DFT results

According to DFT-r2SCAN, an isolated Ca solute atom in Nb3Si2 in P4/mbm (remark: it replaces Nb; with a chemical potential of -1.0 eV for the replaced atom) has an impurity solution energy relative to its pure element of 0.65 eV.